Calculated properties

When amorphous Ge29As26Se30Te15 is calculated with r²SCAN+rVV10 (remark: a learned potential made the glass), the density is 4.798 g/cm³, the Young's modulus is 23.021 GPa, the mean coordination is 2.840, the mean bond length is 2.490 Å and the formation energy is -0.032 eV/atom.

We ran r²SCAN+rVV10 shifted to the HSE06 gap on VS2 (Fmm2) and found that its refractive index at long wavelengths is 3.74, its electronic permittivity is 14.0, its refractive index at 589 nm is 3.68, its birefringence at long wavelengths is 0.793, its birefringence at 589 nm is 0.542 and its onset of direct absorption at 1 per μm is 0.93 eV.

When silver copper bromide (AgCuBr<sub>6</sub>) (R-3) is calculated with SevenNet-l3i5 (machine-learned potential) (remark: doubtful: it relaxed to a cell whose proportions differ from the given one's by over 8%), the lowest optical phonon at the zone centre (negative if imaginary) is 22.70 cm⁻¹.

We ran LDA on the Nb-Ta-Mo compound Nb<sub>2</sub>TaMo (Fm-3m) and found that its density of states within about 0.2 eV of the Fermi level is 1.102 states/eV per atom and its mean Fermi velocity is 5.823 10⁵ m/s.

When the Cu-Be compound CuBe<sub>6</sub> (R-3) is calculated with r2SCAN, the formation energy is 0.00 eV per atom.

We ran SevenNet-0+D3(BJ) (machine-learned potential) on zinc scandium zirconium nitride (ZnSc<sub>2</sub>ZrN<sub>4</sub>) (I-4) and found that its lowest optical phonon at the zone centre (negative if imaginary) is 155.2 cm⁻¹.

When CaAl2O4 (P21/c) is measured, the formation enthalpy is -2327 kJ/mol (298 K). We ran r2SCAN on CF-type CaAl<sub>2</sub>O<sub>4</sub> and found that its formation energy is -3.29 eV per atom.

We ran r2SCAN on a neutral vacant B site (Va<sub>B</sub>) in cobalt boride (Co<sub>2</sub>B) (I4/mcm) (under boron-rich conditions) and found that its formation energy is 1.28 eV.

We ran r²SCAN + SOC on SmSF (P4/nmm) and found that its undoped Seebeck coefficient (900 K) is -426 μV/K.

When C15 EuPt<sub>2</sub> is calculated with r2SCAN, the formation energy is -1.06 eV per atom.

We ran r2SCAN on calcium palladium gold antimonide (Ca<sub>2</sub>Pd<sub>4</sub>AuSb<sub>3</sub>) (P-4m2) and found that its states at the Fermi level is 0.50 per eV per atom.

We ran mBEEF on a (001)-oriented film of Ta-Rh compound TaRh (film thickness ca. 11 Å, {0001} surface in the underlying hexagonal setting) and found that its work function is 4.49 eV.

When titanium tin oxide (TiSn<sub>2</sub>O<sub>6</sub>) (P4<sub>2</sub>/mnm) is calculated with HSE06, the theoretical least direct gap is 3.58 eV, the theoretical band gap with spin-orbit coupling is 3.58 eV, the density is 6.15 g/cm³ and the energy above competing phases is 39 meV/atom.

When yttrium cobalt telluride (Y<sub>5</sub>Co<sub>2</sub>Te) (I4/mcm) is calculated with r2SCAN, the states at the Fermi level per eV per atom of its element (Y 4d) is 0.58, the states at the Fermi level per eV per atom of its element (Co 3d) is 0.45, the states at the Fermi level per eV per atom of its element (Te 5s) is 0.008 and the states at the Fermi level per eV per atom of its element (Te 5p) is 0.073.

When Cl on O's site in BaSi2O5 (Pnma) (site 8d at 0.09 0.04 0.76) is calculated with DD-RSH-CAM, the transition level above valence band (+1/-1) is 6.62 eV and the transition level below conduction band (+1/-1) is 2.52 eV.

When Sc<sub>4</sub>SiC<sub>2</sub>Sb (P-6m2) is calculated with r2SCAN, the field gradient Vzz (Si) is -9.97 ×10²¹ V/m², the field gradient's asymmetry (Si) is 0.00, the field gradient Vzz (C) is 0.45 ×10²¹ V/m², the field gradient's asymmetry (C) is 0.00, the field gradient Vzz (Sb) is -36.6 ×10²¹ V/m² and the field gradient's asymmetry (Sb) is 0.00.

When La on Al's site next to Si on Al's site in alpha-Al2O3 (R-3c) is calculated with HSE06 (remark: some electrons of La_Al–Si_Al(-3) may be the host's own; shallow levels aren't counted), the lowest stable charge is -3 e.

When electrons in thenardite (Na2SO4) (Fddd) is calculated with r²SCAN + SOC, the Seebeck coefficient at 300 K (doping 1e+18 per cm³) is -411 μV/K, the Seebeck coefficient at 300 K (doping 1e+19 per cm³) is -220 μV/K and the Seebeck coefficient at 300 K (doping 1e+20 per cm³) is -72 μV/K.

When Cu<sub>2</sub>MnSnTe<sub>2</sub>Se<sub>2</sub> (C2) (300 K) is calculated with r²SCAN+rVV10, the frequency below which heat is carried (50%) is 29 cm-1 and the frequency below which heat is carried (90%) is 71 cm-1.

When the 119Sn Mössbauer spectrum of CaSnO<sub>2</sub>S (P4mm) is calculated with r2SCAN, the isomer shift against CaSnO3 or SnO2 (Sn) is 0.51 mm/s, the quadrupole splitting (Sn) is 0.03 mm/s, the field gradient Vzz (Sn) is -0.37 ×10²¹ V/m² and the field gradient's asymmetry (Sn) is 0.00.

When Mg2Ir12Si7 (P-6) is calculated with r2SCAN, the states at the Fermi level per eV per atom of its element (Ir 5d) is 0.31 and the states at the Fermi level per eV per atom of its element (Si 3p) is 0.11.

We ran r²SCAN+rVV10 on the 121Sb Mössbauer spectrum of Sc4Bi2SbSe (P2/m) and found that its isomer shift against InSb (Sb) is 1.52 mm/s, its quadrupole coupling (Sb) is -0.30 mm/s, its field gradient Vzz (Sb) is 0.69 ×10²¹ V/m² and its field gradient's asymmetry (Sb) is 0.71.

When Al<sub>2</sub>Sn(BO<sub>3</sub>)<sub>2</sub>F<sub>2</sub> (I4<sub>1</sub>/amd) is calculated with HSE06, the theoretical band gap is 5.33 eV.

We ran r²SCAN+rVV10 with HSE06 band edges on a cubic ZnSe(110)/cubic CsPbCl<sub>3</sub>(110) stack and found that its valence offset (film less substrate) is 0.0658 eV and its conduction offset (film less substrate) is 0.855 eV.

We ran r2SCAN on lanthanum nickel arsenide (LaNiAs) (P6<sub>3</sub>/mmc) and found that its colour CIELAB (L*) is 73, its colour CIELAB (a*) is -1, its colour CIELAB (b*) is 6 and its colour CIELAB (C*) is 6.

We ran r2SCAN on Ga<sub>3</sub>AsSb<sub>2</sub> (P3m1) and found that its bulk modulus is 58 GPa.

We ran HSE06 on the (100) surface of IrSiSe (P21/c) (ending in Se over Ir, from the bulk band edges) and found that its surface ionization energy is 5.78 eV.

We ran r2SCAN on the (100) facet of Ba<sub>2</sub>AlSbO<sub>6</sub> (Fm-3m) (a half layer of Ba<sub>2</sub>O<sub>2</sub> termination above AlSbO<sub>4</sub>, from the bulk band edges) and found that its surface electron affinity is 2.18 eV.

When Sr<sub>3</sub>V(BO<sub>3</sub>)<sub>3</sub> (R-3) is calculated with r²SCAN+U, the electron effective mass is 11.00 electron masses.

We ran r2SCAN on Ir2CuB (Cmcm, No. 63) and found that its nearest neighbours (Ir–B) is 2.16 Å and its nearest neighbours (Cu–B) is 2.45 Å.

We ran r2SCAN on CaMg9Ag3 (C2/m) and found that its elastic constant (C11) is 88.3 GPa, its elastic constant (C12) is 28.8 GPa, its elastic constant (C13) is 31.4 GPa, its elastic constant (C22) is 71.1 GPa, its elastic constant (C23) is 39.8 GPa and its elastic constant (C33) is 72.9 GPa.

When Ba<sub>3</sub>InCmS<sub>6</sub> (R-3c) is calculated with r²SCAN+rVV10, the formation energy is -2.11 eV per atom.